r2SCAN gives Hf replacing W in tetragonal WO3 (space group P4/ncc) (1 in 8) (remark: doubtful: the cell isn't fully relaxed) a substitutional energy of 0.22 eV. r2SCAN+SOC gives Mo replacing W in BaW4O12 (space group Im-3m) (1 in 8) a substitutional energy of 0.74 eV. HSE06 gives Sr replacing Ba (12-fold site) in Ba2Ta2O7 (space group Cmcm) (1 in 8) (remark: doubtful: it includes the strain energy of another functional's geometry) a substitutional energy of -0.06 eV. r2SCAN predicts that Ni replacing Co in CoPtPdCu (space group P4mm) (1 in 8) has a substitutional energy of -0.03 eV. r2SCAN+rVV10 gives Li replacing In in thortveitite-type In2Si2O7 (1 in 6) (remark: doubtful: it includes the strain energy of another functional's geometry) a substitutional energy of 4.71 eV. LDA gives vanadium replacing Fe in a sheet of Fe2NiTe2 (1 in 8) (remark: doubtful: it includes the strain energy of another functional's geometry) a substitutional energy of -1.11 eV. PBEsol predicts that Ga replacing Zn in Sr2ZnIn2 (space group C2/m) (1 in 6) has a substitutional energy of -0.45 eV. r2SCAN+rVV10 gives Rh replacing Ge in GeBi2Te4 (space group R-3m) (1 in 4) a substitutional energy of 0.29 eV. SevenNet-l3i5 (machine-learned potential) predicts that Ti replacing Sn in Ag2ZnSnS4 (space group I-42m) (1 in 4) has a substitutional energy of -2.28 eV. PET-OMat-S (machine-learned potential) gives Sb replacing Si in EuPt2Si2 (space group C2/m) (1 in 12) a substitutional energy of 0.79 eV. MACE-MPA-0 (machine-learned potential) predicts that Sb replacing S (3-fold site) in Cs2PbZn2S4 (space group C2/m) (1 in 12) has a substitutional energy of 2.00 eV. LDA gives Ga replacing Si (next to 3 Co, 3 Mo, 1 Ru and 3 Si) in Mo3RuCo2Si3 (space group P3m1) (1 in 12) (remark: doubtful: it includes the strain energy of another functional's geometry) a substitutional energy of 0.64 eV.